Simulation summary

Zr₆Pt₇Al₁₆ (space group Fm3̄m) | DFT (r2SCAN) | position of the reflectivity dip: 600 nm | R at the reflectance dip: 46 %
YSc₂Pt₃ (space group P4/mmm) | DFT (r2SCAN) | position of the reflectivity dip: 400 nm | R at the reflectance dip: 20 %